Computed values

[DFT-r2SCAN] KSrSb (space group F-43m): softest optical mode frequency at q = 0 (negative if unstable) = 106.2 cm-1, average κL at room temperature = 3.345 W m⁻¹ K⁻¹, average κL at room temperature (isotopically pure) = 3.363 W m⁻¹ K⁻¹
[HSEsol] AgMg26Se26I (space group F-43m): calculated bandgap = 2.7 eV